Simulation summary

monoclinic CaMg3Ta2N6 in C2/m, no. 12 / r2SCAN / unsigned quadrupole coupling constant (QCC) of Ta 227 MHz / highest Ta NQR frequency 43.6 MHz
orthorhombic Zn3O(SO4)2 in Cmcm, no. 63, conduction-band electrons / r2SCAN+SOC / absolute Seebeck coefficient S(T = 300 K) at doping level N = 1e+18 cm⁻³ -392 μV K⁻¹ / absolute Seebeck coefficient S(T = 300 K) at doping level N = 1e+19 cm⁻³ -202 μV K⁻¹ / absolute Seebeck coefficient S(T = 300 K) at doping level N = 1e+20 cm⁻³ -63 μV K⁻¹